Computed values

Task: estimate the rVV10 result for As<sub>2</sub>SnSe<sub>5</sub> (P1).
Answer: conventional cell volume 246.4 Å³ and number of atoms in the cell 8